[r2SCAN+rVV10] GeI2O6F2 (P2_1): energy above hull = 0.0 meV/atom, cohesive energy = 3.42 eV/atom, density = 5.25 g/cm³, formation energy with spin-orbit coupling = -1.055 eV/atom
[r2SCAN+rVV10] Ag5NpCl12 (P-1): energy above hull = 24 meV/atom, cohesive energy = 3.07 eV/atom, density = 4.50 g/cm³
[DFT (r2SCAN)] AcCuTeO6 (P312): energy above hull = 0.0 meV/atom, cohesive energy = 4.79 eV/atom, density = 6.82 g/cm³, formation energy with spin-orbit coupling = -1.814 eV/atom
[DFT (r2SCAN)] SiP2O7 (P-1): energy above hull = 0.0 meV/atom, cohesive energy = 5.64 eV/atom, density = 3.05 g/cm³ [experiment: SiP2O7 (AIII, monoclinic, P21/c): density = 3.046 g/cm³ (single crystal, X-ray density, X-ray diffraction)]